Computed values

Task: estimate the r2SCAN + spin-orbit coupling result for MoCoNi6 in #38.
Answer: magnetic hardness parameter κ 1.17, upper bound on (BH)_max 24 kJ/m³ and μ₀M_spin 0.35 T

Q: What does r2SCAN + spin-orbit coupling give for Ni6Rh2Pt in #12?
A: The magnetic hardness parameter κ is 0.94, the upper bound on (BH)_max is 123 kJ/m³ and the μ₀M_spin is 0.79 T.